Computed values

compound	space group	theory	result
monoclinic TaAgS3	#9	r2SCAN	conventional cell volume 868.0 Å³; number of atoms in the cell 40
NbSeBr	P63mc	r2SCAN+D4	unit cell volume (Z = 2) 136.1 Å³; volume per atom 22.68 Å³
rhombohedral InAl3Sb3N	#160	PBE	volume of the unit cell (hexagonal axes) 602.2 Å³; number of formula units Z 3; volume per atom 25.09 Å³
tetragonal Pd3Ca2Ba2ZnO8	#123	PBEsol	unit cell volume 245.9 Å³; number of formula units Z 1; volume per atom 15.37 Å³
rhombohedral InGaO3	#155	PBEsol	cell volume V (hexagonal axes, 30 atoms) 336.5 Å³
triclinic Ca3At2I4	#2	LDA	cell volume V (Z = 1) 346.8 Å³; volume per atom 38.54 Å³
rhombohedral Cu2AuBa2	#166	PBEsol	volume of the conventional unit cell (hexagonal axes) 477.3 Å³; number of atoms in the cell 15; volume per atom 31.82 Å³
rhombohedral Pb4GeS2Se3	#166	r2SCAN	volume of the unit cell (hexagonal axes) 805.2 Å³; number of atoms in the cell 30
rhombohedral NbVC	#160	PET-OMAD-S (machine-learned potential)	conventional cell volume (hexagonal axes, Z = 3) 111.2 Å³
GaN	-	r2SCAN	volume of the unit cell 45.74 Å³; number of formula units Z 2
AgAuS	P21/m	r2SCAN+rVV10	volume of the unit cell 131.9 Å³; number of atoms in the cell 6
hexagonal ZnNaAs	#194	r2SCAN	unit cell volume 129.6 Å³; number of formula units Z 2
triclinic Te2O3Cl2	#2	r2SCAN+D3(BJ)	unit cell volume 280.5 Å³; number of formula units Z 2; volume per atom 20.04 Å³
rhombohedral In2TbKCl6	#146	r2SCAN+rVV10	unit cell volume (hexagonal axes, 30 atoms) 922.5 Å³
triclinic AgSc2O6P	#2	r2SCAN+rVV10	conventional cell volume 233.0 Å³; number of atoms in the cell 20
orthorhombic Zr2InYN4	#65	PBEsol	volume of the unit cell (16 atoms) 200.6 Å³
CaCrOSe	Pmn21	HISS	unit cell volume (Z = 2) 155.4 Å³
CsLaSSe	R3m	r2SCANh	unit cell volume (hexagonal axes) 414.6 Å³; number of formula units Z 3
tetragonal Zn4MgS3Se2	#119	PBEsol	unit cell volume 421.9 Å³; number of atoms in the cell 20; volume per atom 21.09 Å³
monoclinic V2TaN	#12	PBEsol	cell volume V (Z = 2) 96.87 Å³; volume per atom 12.11 Å³
cubic PtSbTe	#198	r2SCAN+rVV10	unit-cell volume (12 atoms) 283.9 Å³
trigonal HfSeTe	#156	r2SCAN+rVV10	unit cell volume (Z = 1) 84.13 Å³; volume per atom 28.04 Å³
orthorhombic Hf3GeO8	#38	PET-OMAD-S (machine-learned potential)	unit cell volume 257.4 Å³; number of formula units Z 2
Hf2Rh2In	P4/mbm	SevenNet-l3i5 (machine-learned potential)	unit cell volume 187.3 Å³; number of formula units Z 2
delafossite CuLaO2	-	HSE06	conventional cell volume (hexagonal axes) 216.9 Å³; number of formula units Z 3; volume per atom 18.08 Å³
tetragonal Al2MgSe4	#111	PBEsol	unit-cell volume (Z = 1) 173.8 Å³; volume per atom 24.83 Å³
monoclinic LiRb2BO3	#5	r2SCAN	cell volume V 421.7 Å³; number of atoms in the cell 28
hexagonal VN	#194	GFN1-xTB (tight binding)	unit cell volume 31.14 Å³; number of atoms in the cell 4
SrRh2Ir	R-3m	r2SCAN	volume of the conventional unit cell (hexagonal axes) 666.7 Å³; number of atoms in the cell 36
rhombohedral Cd2Sn2SSe3	#160	HSEsol	volume of the conventional unit cell (hexagonal axes) 565.1 Å³; number of atoms in the cell 24; volume per atom 23.55 Å³
hexagonal InTaS2	#187	PBEsol	conventional cell volume 81.53 Å³; number of formula units Z 1
monoclinic IrNa3H6	#14	r2SCAN	volume of the conventional unit cell (20 atoms) 212.2 Å³